Calculated properties

When Ba2ScFeO6 (P4/mmm) (moments aligned ↑↑↓) is calculated with BEEF-vdW (remark: doubtful), the energy difference E − E(ferromagnetic start) is 61.64 meV per Fe atom.